According to r²SCAN with HSE06 band edges, Ta-site W (W_Ta) in aluminum tantalate (C2/m) has a N_unpaired (q = +1) of 0.00 and a N_unpaired (q = 0) of 1.
According to r²SCAN with HSE06 band edges, a Zn antisite on the W site (Zn_W) in wurtzite-derived Zn₃WN₄ has a N_unpaired (q = +2) of 0.00, a N_unpaired (q = +1) of 1, a N_unpaired (q = 0) of 0.00, a N_unpaired (q = -2) of 2, a N_unpaired (q = -3) of 1 and a N_unpaired (q = -4) of 0.00.
According to r²SCAN with HSE06 band edges, the Br vacancy (V_Br) in K₃B₆O₁₀Br (R3m) has a N_unpaired (q = +1) of 0.00, a N_unpaired (q = 0) of 1 and a N_unpaired (q = -1) of 0.00.
According to r²SCAN with HSE06 band edges, Nb on Ti's site in TiGeO4 (Cmmm) (remark: further charges may be stable) has a N_unpaired (q = +1) of 0.00 and a N_unpaired (q = 0) of 1.
According to r²SCAN with HSE06 band edges, Si-site Al (Al_Si) in Na₅Nd₄Si₄O₁₆F (I4̄) has a N_unpaired (q = 0) of 1 and a N_unpaired (q = -1) of 0.00.
According to r²SCAN with HSE06 band edges, B-site Be (Be_B) in Tm₄O₄(BO₃)Cl (P2₁/c) has a N_unpaired (q = +1) of 0.00, a N_unpaired (q = 0) of 1 and a N_unpaired (q = -1) of 0.00.
At the r²SCAN+rVV10 with HSE06 band edges level, Ga on Be's site in alpha-BeI2 (Ibam) shows a N_unpaired (q = +1) of 0.00, a N_unpaired (q = 0) of 1 and a N_unpaired (q = -1) of 0.00.
At the r²SCAN with HSE06 band edges level, Si-site vanadium in defect zinc-blende Si₃P₄ shows a N_unpaired (q = 0) of 1.
At the r²SCAN+rVV10 with HSE06 band edges level, Li-site Ni (Ni_Li) in orthorhombic lithium indium diselenide (remark: further charges may be stable) shows a N_unpaired (q = +1) of 2, a N_unpaired (q = 0) of 1 and a N_unpaired (q = -1) of 0.00.
According to r²SCAN with HSE06 band edges, interstitial Ca in CaY2O4 (Cmcm) (remark: further charges may be stable) has a N_unpaired (q = +2) of 0.00 and a N_unpaired (q = +1) of 1.
According to r²SCAN with HSE06 band edges, a Zn antisite on the W site (Zn_W) in monoclinic strontium zinc tungstate (remark: further charges may be stable; The perfect crystal gains by a distortion that a defect or a carrier set off in another calculation, so it is probably unstable at 0 K, and these numbers are for the undistorted form) has a N_unpaired (q = +1) of 1, a N_unpaired (q = 0) of 2, a N_unpaired (q = -2) of 2, a N_unpaired (q = -3) of 1 and a N_unpaired (q = -4) of 0.00.
At the r²SCAN with HSE06 band edges level, a Te self-interstitial (Teᵢ) in wurtzite beryllium telluride (P6₃mc) shows a N_unpaired (q = +2) of 0.00, a N_unpaired (q = +1) of 1, a N_unpaired (q = 0) of 0.00 and a N_unpaired (q = -2) of 0.00.
At the r²SCAN with HSE06 band edges level, a Nb self-interstitial (Nbᵢ) in fergusonite yttrium niobate shows a N_unpaired (q = +5) of 0.00, a N_unpaired (q = +4) of 1, a N_unpaired (q = +3) of 0.00, a N_unpaired (q = +2) of 1, a N_unpaired (q = +1) of 0.00 and a N_unpaired (q = 0) of 1.
According to r²SCAN with HSE06 band edges, Hf-site Re (Re_Hf) in ferroelectric orthorhombic hafnium oxide has a N_unpaired (q = -3) of 0.00.
According to r²SCAN with HSE06 band edges, C on N's site in SrCaNF (R3m) (remark: further charges may be stable) has a N_unpaired (q = +1) of 2, a N_unpaired (q = 0) of 1 and a N_unpaired (q = -1) of 0.00.
According to r²SCAN+rVV10 with HSE06 band edges, Mg-site Al (Al_Mg) in MgZnTe₂ (I4̄2d) has a N_unpaired (q = +1) of 0.00, a N_unpaired (q = 0) of 1 and a N_unpaired (q = -1) of 0.00.